First-principles data

| Formula | Space group | Case | Functional | Remark | Surface energy σ [J/m^2] |
|---|---|---|---|---|---|
| tetragonal HfGaBa₂O₅F(100) | I4mm | - | r²SCAN | - | 1.3 |
| monoclinic Cu₂HgIn₂S₅ (copper mercury indium sulfide) | Cm | (001) surface | r²SCAN+rVV10 | - | 0.6 |
| orthorhombic intermetallic CaLaZn₁₀(011) | Pmmm | - | r²SCAN | - | 1.1 |
| orthorhombic Ba₂PdO₃ (barium palladium oxide) | Immm | (001) surface, O termination above Ba | r²SCAN | - | 0.5 |
| LiLaMg2 | F-43m | (210) surface | r²SCAN | - | 0.9 |
| rhombohedral MnTcO₃ (manganese technetium oxide) | R3c | (112̄3) surface | r²SCAN+U | may be polar | 1.6 |
| hexagonal Y₃NiAl₃Si₂ (yttrium nickel aluminum silicide) | P6̄2m | (112̄1) surface, spin polarization neglected | r²SCAN | - | 1.4 |
| orthorhombic intermetallic Fe₅CoPt₄(110) | Pmmm | 6.5 Å thin film | optB88-vdW | doubtful: it includes the strain energy of another functional's geometry | 2.2 |
| rhombohedral CaPbS₂ (calcium lead sulfide) | R3̄m | (0001) surface | r²SCAN+rVV10 | - | 0.5 |
| GdMgSn | I4/mmm | (114) surface | r²SCAN | - | 1.0 |
| orthorhombic GaLaOSe₂(010) | Pca2₁ | Se termination above Ga | r²SCAN | - | 0.3 |
| orthorhombic AlZn₂PdPt₂Ti₃(010) | Amm2 | 12.8 Å thin film | LDA | doubtful: it includes the strain energy of another functional's geometry | 2.8 |
| Ti3GeN2 | P63/mmc | (10-10) surface | r²SCAN | - | 1.6 |
| HfZr5N6 | P63/mcm | (21-30) surface | r²SCAN | - | 2.3 |
| MnInGaF6 | P312 | (0001) surface, ending in half a plane of In over 3 F | r²SCAN+U | - | 0.1 |
| tetragonal intermetallic PdAu(111) | I4₁/amd | - | r²SCAN | - | 1.4 |
| monoclinic Na₄GaI₅ (sodium gallium iodide) | C2/m | (110) surface, 8.6 Å thin film | r²SCAN | - | 0.2 |
| CuFe3O6 | Ia-3 | (100) surface | r²SCAN+U | - | 1.6 |
| hexagonal BaAlGe (barium aluminum germanide) | P6₃/mmc | (101̄2) surface | r²SCAN | - | 0.6 |
| ζ′-SnAu₅(101̄1) | - | half a layer of Sn termination above Au | r²SCAN | - | 0.7 |
| monoclinic intermetallic Ni₄Au₂Sn₇(100) | C2/m | 13.2 Å thin film | r²SCAN+rVV10 | doubtful: it includes the strain energy of another functional's geometry | 1.1 |
| β-GaO(OH) | Pmn21 | (001) surface | r²SCAN | may be polar | 0.9 |
| tetragonal PrRh₂Ge₂ (praseodymium rhodium germanide) | I4/mmm | (103) surface | r²SCAN | - | 1.3 |
| rhombohedral K₅AuP₂ (potassium gold phosphide) | R3̄m | (112̄0) surface, 13.9 Å thin film | PET-OMat-S (machine-learned potential) | - | 0.3 |